- RuZn<sub>6</sub> (space group Fm-3m): r²SCAN M<sub>tot</sub> per f.u. 0.00 Bohr magnetons
- CaHgSiS<sub>4</sub> (space group Ama2): r²SCAN+rVV10 M<sub>tot</sub> per f.u. 0.00 Bohr magnetons
- TaFePtNi (space group P4mm): WC (remark: another spin order may be lower) M<sub>tot</sub> per f.u. 3.42 Bohr magnetons
- La<sub>2</sub>Mn<sub>3</sub>ZnSi<sub>4</sub> (space group P-4m2): r²SCAN (remark: another spin order may be lower) M<sub>tot</sub> per f.u. 8.10 Bohr magnetons